{"formula": "Ga2Al3As3Sb2", "sg": "Imm2", "xc": "PBEsol", "volume of the unit cell (20 atoms) [Å³]": 503.0}
{"formula": "hexagonal AuC6", "sg": "P6/mmm", "xc": "optB88-vdW", "remark": "doubtful: it relaxed to a cell whose proportions differ from the given one's by over 8%", "unit cell volume [Å³]": 95.13, "number of atoms in the cell": 7}